First-principles data

Crystal, Symmetry, Theory, Remark, Result
W4ZrTiMo2S16, Amm2, GFN1-xTB (tight binding), doubtful: it relaxed to a cell whose proportions differ from the given one's by over 8%, conventional cell volume 835.9 Å³; number of formula units Z 2; volume per atom 17.41 Å³
LuTaO4, I41/amd, DFT-PBEsol, -, unit-cell volume (24 atoms) 336.5 Å³
TiS2, C2/m, r2SCAN+D3(BJ), -, unit cell volume (Z = 4) 232.5 Å³
ordered Mo0.5W0.5, Cmmm, PET-MAD-S 1.6 (machine-learned potential), -, unit cell volume (4 atoms) 63.45 Å³; volume per atom 15.86 Å³
CrPtPdCu, F222, DFT-PBEsol, -, volume of the unit cell (16 atoms) 214.1 Å³
Zn5S2SeTe2, R3m, DFT-HSE06, -, "unit-cell volume (hexagonal axes, 30 atoms) 722.9 Å³"
LaOs2B2, Fddd, DFT-r2SCAN, -, cell volume V (40 atoms) 615.2 Å³
C4HN7O3, P21/c, r2SCAN+rVV10, -, cell volume 718.8 Å³; number of formula units Z 4; volume per atom 11.98 Å³
Al3GaAs4, P-43m, DFT-PBE, -, cell volume 189.5 Å³; number of formula units Z 1
Sr6CaY2O9, P-31m, r2SCAN+rVV10, -, volume of the unit cell 281.7 Å³; number of atoms in the cell 18; volume per atom 15.65 Å³
ZnAlN, P3m1, DFT-r2SCAN, -, volume of the conventional unit cell 151.9 Å³; number of formula units Z 4
PbZn3TeS3, Pm, DFT-PBEsol, -, volume of the conventional unit cell (Z = 1) 189.4 Å³; volume per atom 23.67 Å³